First-principles data

r²SCAN+D3(BJ) gives SnH2F2 [C2/c] (remark: doubtful) a volume per atom of 12 Å^3/atom. Experimentally, Ag on GaSb has a Schottky barrier for electrons of 0.45 eV (300 K, n-type; average where reported values spread). r²SCAN with HSE06 band edges predicts that Ag on top of GaSb(100) (remark: this method failed a lab check: a barrier's change between two contacts on one III–V crystal; this method failed a lab check: a barrier's change between two nitrides or other such compounds on Si or Ge) has a Schottky barrier to the conduction band of 0.395 eV and a Schottky barrier to the valence band of 0.143 eV.